HSE06 predicts that C on O's site in amorphous HfSiO4 (mean over sites) (remark: this method missed its lab check; a learned potential made the glass) has a vertical level above valence band (charge 0 to +1) of 1.37 eV, a vertical level below conduction band (charge 0 to +1) of 4.57 eV, a vertical level above valence band (charge -1 to 0) of 1.32 eV, a vertical level below conduction band (charge -1 to 0) of 4.62 eV, a vertical level above valence band (charge -1 to -2) of 5.03 eV and a vertical level below conduction band (charge -1 to -2) of 0.90 eV.
HSE06 gives Y_La in amorphous La18.18Si18.18O63.64 (at.%) (mean over sites) (remark: this method missed its lab check; a learned potential made the glass; only 2 of 6 sites gave a value) a vertical level above valence band (charge +1 to 0) of 2.52 eV, a vertical level below conduction band (charge +1 to 0) of 3.53 eV, a vertical level above valence band (charge -1 to 0) of 4.39 eV and a vertical level below conduction band (charge -1 to 0) of 1.64 eV.
HSE06 gives Nb_Al in amorphous Al25Si12.5O62.5 (at.%) (mean over sites) (remark: this method missed its lab check; a learned potential made the glass; HSE06 spreads holes too much in silica; only 3 of 6 sites gave a value; often inside a band) a vertical level above valence band (charge 0 to -1) of 6.42 eV and a vertical level below conduction band (charge 0 to -1) of -0.68 eV.
HSE06 predicts that a vanadium-for-Si substitution in amorphous Si40N40O20 (at.%) (mean over sites) (remark: this method missed its lab check in oxides; a learned potential made the glass; often inside a band) has a vertical level above valence band (charge -1 to -2) of 5.14 eV and a vertical level below conduction band (charge -1 to -2) of -0.55 eV.